Crystal	Method	Remark	Result
amorphous B57Mg19Al18Si6 oxide	r²SCAN with HSE06's shift	a learned potential made the glass	calculated Tauc-plot optical bandgap 7.026 eV; index of refraction at 633 nm 1.553
Te0.52Ge0.25Si0.13Se0.1 glass	r²SCAN with HSE06's shift	a learned potential made the glass; this method failed a lab check: Tauc gap, between like materials	calculated Tauc-plot optical bandgap 0.746 eV
Te0.6Sb0.23S0.11Si0.06 glass	r²SCAN with HSE06's shift	a learned potential made the glass; this method failed a lab check: Tauc gap, between like materials	calculated Tauc-plot optical bandgap 0.850 eV
Si0.6B0.32Zr0.08O1.84 glass	r²SCAN with HSE06's shift	a learned potential made the glass	calculated Tauc-plot optical bandgap 6.662 eV; index of refraction at 633 nm 1.499
amorphous Ta81Bi19 oxide	r²SCAN with HSE06's shift	a learned potential made the glass	calculated Tauc-plot optical bandgap 4.402 eV; index of refraction at 633 nm 2.143
Sb0.33Te0.3Ge0.26As0.11 glass	r²SCAN with HSE06's shift	a learned potential made the glass; this method failed a lab check: Tauc gap, between like materials	calculated Tauc-plot optical bandgap 0.221 eV
Al0.63Ca0.37O1.32 glass	r²SCAN with HSE06's shift	a learned potential made the glass	calculated Tauc-plot optical bandgap 5.407 eV; index of refraction at 633 nm 1.698
silicon aluminum zirconium oxynitride glass (Si0.56Al0.26Zr0.18O0.784N0.724)	r²SCAN with HSE06's shift	a learned potential made the glass	calculated Tauc-plot optical bandgap 3.775 eV; index of refraction at 633 nm 1.957
amorphous Ti53Nb47 oxide	r²SCAN with HSE06's shift	a learned potential made the glass	calculated Tauc-plot optical bandgap 4.038 eV; index of refraction at 633 nm 2.328
Ge0.44S0.3Si0.13Te0.13 glass	r²SCAN with HSE06's shift	a learned potential made the glass; this method failed a lab check: Tauc gap, between like materials	calculated Tauc-plot optical bandgap 0.793 eV
Ti0.6Al0.25Ge0.15O1.88 glass	r²SCAN with HSE06's shift	a learned potential made the glass	calculated Tauc-plot optical bandgap 4.10 eV; index of refraction at 633 nm 2.156
Zr0.8Si0.1Ta0.1O2.05 glass	r²SCAN with HSE06's shift	a learned potential made the glass	calculated Tauc-plot optical bandgap 4.993 eV; index of refraction at 633 nm 2.149
Hf0.5Zr0.36Mg0.14O1.86 glass	r²SCAN with HSE06's shift	a learned potential made the glass	calculated Tauc-plot optical bandgap 5.363 eV; index of refraction at 633 nm 2.083
In0.82Sn0.1W0.08O1.67 glass	r²SCAN with HSE06's shift	a learned potential made the glass	calculated Tauc-plot optical bandgap 2.57 eV; index of refraction at 633 nm 2.116
silicon magnesium oxynitride glass (Si0.88Mg0.12O1.716N0.11)	r²SCAN with HSE06's shift	a learned potential made the glass	calculated Tauc-plot optical bandgap 6.096 eV; index of refraction at 633 nm 1.537
Ge0.49S0.27Te0.24 glass	r²SCAN with HSE06's shift	a learned potential made the glass; this method failed a lab check: Tauc gap, between like materials	calculated Tauc-plot optical bandgap 0.644 eV
Ti0.66Ga0.34O1.83 glass	r²SCAN with HSE06's shift	a learned potential made the glass	calculated Tauc-plot optical bandgap 4.147 eV; index of refraction at 633 nm 2.228
hafnium aluminum oxynitride glass (Hf0.8Al0.2O0.834N0.711)	r²SCAN with HSE06's shift	a learned potential made the glass	calculated Tauc-plot optical bandgap 3.47 eV; index of refraction at 633 nm 2.380